tetragonal iron monoboride (FeB) (No. 141) by PBEsol+DMFT → Sommerfeld coefficient γ 31.92 mJ/(mol K²); vs measured: FeB (Pnma): Sommerfeld coefficient = 10.33 mJ/(mol K²)
orthorhombic C₂HfTi₂ (No. 71) by PBEsol+DMFT → Sommerfeld coefficient γ 6.680 mJ/(mol K²)
tetragonal Co₂MoPt (No. 119) by PBEsol+DMFT → Sommerfeld coefficient γ 24.800 mJ/(mol K²)
orthorhombic chromium monocarbide (CrC) (No. 63) by PBEsol+DMFT → Sommerfeld coefficient γ 3.204 mJ/(mol K²)
Sc5CoAg4 (P4/mmm) by PBEsol+DMFT → Sommerfeld coefficient γ 24.04 mJ/(mol K²)
orthorhombic Al₂CoFe₂Ga₂ (No. 69) by PBEsol+DMFT → Sommerfeld coefficient γ 7.714 mJ/(mol K²)
tetragonal Hf₃Mn₂Pd (No. 123) by PBEsol+DMFT → Sommerfeld coefficient γ 11.622 mJ/(mol K²)
cubic cobalt (Co) (No. 225), uniaxial strain ε = -1% along [001] by PBEsol+DMFT → Sommerfeld coefficient γ 11.60 mJ/(mol K²); vs measured: unstrained Co (P63/mmc): Sommerfeld coefficient = 4.73 mJ/(mol K²) (low-temperature specific heat)